Formula; Symmetry; Functional; Result
RbKTl2Br4; P2/m, #10; DFT-PBEsol; "unit cell volume 292.5 Å³; number of formula units Z 1"
MoWIr4Cd2; P4/mmm, #123; DFT-PBEsol; "volume of the conventional unit cell 124.1 Å³; number of formula units Z 1"
Cs2CdSnCl6; Fm-3m, #225; PBEsol+D3; "volume of the conventional unit cell 1212 Å³; number of atoms in the cell 40"
TiOCl; Pmmn, #59; DFT-r2SCAN; "conventional cell volume 105.8 Å³; number of atoms in the cell 6"
Sr2(HF2)F5; P-3m1, #164; DFT-r2SCAN; unit cell volume (10 atoms) 163.8 Å³
defect chalcopyrite CdGa2S4; I-4, #82; DFT-HSE06; "unit cell volume 323.4 Å³; number of atoms in the cell 14; volume per atom 23.10 Å³"
NaH; Fm-3m; SevenNet-0 (machine-learned potential); "unit cell volume 112.2 Å³; number of formula units Z 4; volume per atom 14.02 Å³"
ScPdSi; Pnma, #62; DFT-r2SCAN; "unit cell volume 198.5 Å³; number of formula units Z 4; volume per atom 16.54 Å³"
Ca3PuN4; P2/c, #13; DFT-r2SCAN; "unit cell volume (16 atoms) 233.6 Å³; volume per atom 14.60 Å³"
Ca2CdSb; Amm2, #38; DFT (LDA); "unit-cell volume 222.7 Å³; number of atoms in the cell 8; volume per atom 27.84 Å³"
Zr4Rh4Bi3Sb; P-43m; DFT (LDA); "cell volume V (Z = 1) 251.9 Å³; volume per atom 20.99 Å³"
LaAlSi; P-6m2; MS1; unit cell volume (3 atoms) 68.60 Å³
Sr5N2S2; C2/m, #12; SG4; cell volume (Z = 2) 441.8 Å³
NaYTe2; R-3m, #166; r2SCAN+rVV10; "volume of the conventional unit cell (hexagonal axes, Z = 3) 375.6 Å³; volume per atom 31.30 Å³"
Cs3Ca2PuO6; C2/m, #12; r2SCAN+U; unit cell volume (Z = 2) 447.4 Å³
Pd2As; Fm-3m, #225; DFT-PBEsol; "unit cell volume (Z = 4) 198.0 Å³; volume per atom 16.50 Å³"
CuLi; Pm-3m, #221; DFT-HSE06; "unit cell volume 26.17 Å³; number of formula units Z 1"
GaAlSe3; C2/m, #12; PET-MAD-S 1.6 (machine-learned potential); unit cell volume (Z = 4) 449.0 Å³
Ba3In2; P4_32_12, #96; DFT-r2SCAN; "unit-cell volume 844.6 Å³; number of formula units Z 4"
AuAlCl2Br2; Cm, #8; PET-OMAD-S+D3(BJ) (machine-learned potential); cell volume V (Z = 2) 289.7 Å³
SrMgAg2In2; P-3m1, #164; DFT-r2SCAN; "cell volume (6 atoms) 149.3 Å³; volume per atom 24.88 Å³"
Na3GeSe3; P2_1/c, #14; r2SCAN+rVV10; "conventional cell volume 701.7 Å³; number of atoms in the cell 28"
CsHgBrI2; P2_1/m, #11; DFT-PBEsol; "cell volume 446.2 Å³; number of atoms in the cell 10"
BaAg2SiTeS2Se; Cm, #8; DFT-r2SCAN; "unit cell volume (Z = 2) 418.5 Å³; volume per atom 26.15 Å³"